First-principles data

As(0001)/1L-ZrS2 | r2SCAN+rVV10 | ideal work of separation (unrelaxed): 0.387 J/m2 | out-of-plane spacing between the 2D layer and the electrode: 2.80 angstrom | contact work function: 4.29 eV | vacuum-level shift ΔE_vac upon sheet adsorption: 1.00 eV
NiSi2(111)/1L-PdS2 | r2SCAN+rVV10 (remark: the sheet didn't stay whole) | ideal work of separation (unrelaxed): 1.493 J/m2 | out-of-plane spacing between the 2D layer and the electrode: 2.449 angstrom | contact work function: 4.690 eV | vacuum-level shift ΔE_vac upon sheet adsorption: 0.225 eV